Within HSE06, a substitutional Si impurity at the P site (SiP) in CoP2 (P21/c) (site multiplicity 4, Wyckoff letter e, coordinates 0.34 0.63 0.13) is found to have an acceptor level (-/0) above E_v of 0.00 eV and an acceptor level (-/0) below E_c of 0.77 eV.
CsAu2AsS4 (I222) was studied in r2SCAN+rVV10, where its valence-band separation E_v1 − E_v2 equals 0.44 eV.
Vacancy-mediated Cl diffusion on the O sublattice in corundum Al2O3 (charge state +3) was studied in HSE06, where its migration barrier in all three dimensions equals 2.24 eV and its highest solute-jump saddle-point energy E_sp equals 1.17 eV.
AuLuCaTe3 (P21/m) was studied in r2SCAN+rVV10, where its E_above_hull equals 34 meV per atom, its E_coh equals 4.29 eV per atom, its volumetric mass density equals 7.74 g/cc and its formation energy with SOC equals -1.257 eV per atom.
Within r²SCAN, Rh2PrB2C (I4/mmm) is found to have an imaginary part of the interband dielectric function at 3 eV of 15 and an imaginary part of the interband dielectric function at 5 eV of 7.3.
double perovskite Ba2NaIO6 (at T = 300 K) was studied in r²SCAN, where its ω at 50% κ_ph accumulation equals 68 cm-1 and its ω at 90% κ_ph accumulation equals 147 cm-1.
Sn2BaTe3 (P-3m1) was studied in r2SCAN+rVV10, where its stiffness coefficient c11 equals 68.6 GPa, its stiffness coefficient c12 equals 17.4 GPa, its stiffness coefficient c13 equals 32.7 GPa, its stiffness coefficient c33 equals 64.1 GPa, its stiffness coefficient c44 equals 39.2 GPa and its stiffness coefficient c14 equals 18.1 GPa.
Within r2SCAN with HSE06 band edges, a Mg antisite on the Ga site (MgGa) in Ga4MgO7 (C2/c) (at (0.12, 0.44, 0.71), Wyckoff 8f) is found to have an unpaired electron count at charge +1 of 0.00, an unpaired electron count at charge 0 of 1 and an unpaired electron count at charge -1 of 0.00.